{"compound": "Au3TaTe4", "space_group": "P-43m", "system": "temperature: 300, bands: hse06, carriers: electrons, doping: 19", "method": "AMSET without the carriers' screening of phonons (r²SCAN's bands fitted to HSE06's, with spin-orbit coupling)", "mobility of electrons at 300 K by AMSET [cm²/(V s)]": 12, "mobility of electrons at 300 K by AMSET along the second-best axis [cm²/(V s)]": 12, "share of polar phonons in the pure crystal's scattering of electrons at 300 K [%]": 84, "rate at which polar phonons scatter electrons in the pure crystal at 300 K [per ps]": 48.8, "mobility with 10¹⁹ electrons per cm³ at 300 K by AMSET [cm²/(V s)]": 8, "conductivity with 10¹⁹ electrons per cm³ at 300 K by AMSET [S/cm]": 13}
{"compound": "CrNi3B4", "space_group": "Pm", "method": "r2SCAN", "density [g/cm³]": 7.03, "energy above competing phases [meV/atom]": 31, "cohesive energy [eV/atom]": 5.56, "states at Fermi level [per eV per atom]": 0.37}
{"compound": "TlBiTeSe", "space_group": "C2/m", "method": "rev-vdW-DF2", "mean electron effective mass [electron masses]": 0.10}
{"compound": "Sr3HfP3H", "space_group": "Pm-3m", "system": "temperature: 300", "method": "PET-OMat, anharmonic (SCPH), at 300 K, on a structure that the potential relaxed and DFT didn't", "volume at 300 K by SCPH in a learned potential [Å³ per atom]": 24.78}
{"compound": "Na2BeSnS4", "space_group": "I-4", "method": "r2SCAN", "density [g/cm³]": 2.79, "energy above competing phases [meV/atom]": 41, "cohesive energy [eV/atom]": 3.67}
{"compound": "SiSe2", "space_group": "I-42d", "method": "r2SCAN", "remark": "doubtful", "hole mass (harmonic mean over directions) [m_e]": 1.062}
{"compound": "YZn2", "space_group": "Imma", "method": "r2SCAN", "root-mean-square Fermi velocity [10⁵ m/s]": 4.95, "ratio of the middle to the lowest plasma frequency": 1.0}
{"compound": "Li2CaAmH6", "space_group": "Fm-3m", "method": "HSE06", "density [g/cm³]": 5.13}
{"compound": "AgAlCl4", "space_group": "I-4", "method": "HSE06", "computed band gap [eV]": 5.17}
{"compound": "cubic ZnS", "system": "-1.5% biaxial strain in the (001) plane", "experiment": "ZnS (sphalerite, F-43m): band gap 3.8 eV (p-type)", "method": "LDA", "computed smallest direct gap [eV]": 2.131}
{"compound": "YRhZn", "space_group": "Pnma", "method": "r²SCAN+rVV10", "density [g/cm³]": 7.71, "cohesive energy [eV/atom]": 4.69, "states at Fermi level [per eV per atom]": 0.47}
{"compound": "Ge, doped with 10^16.1 cm⁻³ Ga, grown at 700 °C", "method": "VASP (PBEsol with hybrid band edges)", "log10 of the holes per cm³": 16.10, "acceptor level [eV]": 0.00817}
{"compound": "VW2B4", "space_group": "Immm", "method": "r2SCAN", "formation energy [eV per atom]": -0.53}
{"compound": "Co2As2O7", "space_group": "P-31m", "method": "PBE+U", "density [g/cm³]": 4.08}
{"compound": "cubic perovskite LiBaF3", "method": "PET-MAD-S 1.6 (machine-learned potential)", "lowest optical phonon at the zone centre (negative if imaginary) [cm⁻¹]": 142.6}
{"compound": "GdAl2", "space_group": "P6_3/mmc", "experiment": "GdAl2 (Fd-3m): density 5.689 g/cm³ (X-ray density)", "method": "PBE", "density [g/cm³]": 5.65, "energy above competing phases [meV/atom]": 17, "cohesive energy [eV/atom]": 4.03, "states at Fermi level [per eV per atom]": 0.58}
{"compound": "CrP2", "space_group": "Cmc2_1", "method": "PBEsol, at 300 K with vibrations", "volume at 300 K with vibrations by PBEsol [Å³ per atom]": 12.55}
{"compound": "KHgF3", "space_group": "Pm-3m", "method": "r2SCAN", "computed band gap [eV]": 1.08}
{"compound": "Th3Sb", "space_group": "I-4", "method": "r2SCAN", "formation energy [eV per atom]": -0.48}
{"compound": "InAl2As3", "space_group": "P3m1", "method": "PBEsol", "volume [Å³ per atom]": 24.6}
{"compound": "SrPbMo2O8", "space_group": "I-4", "method": "LDA", "bulk modulus [GPa]": 86}
{"compound": "ordered KTa0.5Nb0.5O3", "space_group": "Fm-3m", "experiment": "KTa0.5Nb0.5O3 (alloy): band gap 3.6 eV", "method": "HSE06@PBE", "computed band gap [eV]": 3.60}
{"compound": "TlSr2FeO5", "space_group": "P4/mmm", "method": "r2SCAN", "net magnetic moment [μB per atom]": 0.00}
{"compound": "CuAlSi2As4", "space_group": "I-4", "method": "HSE06", "computed band gap [eV]": 1.43}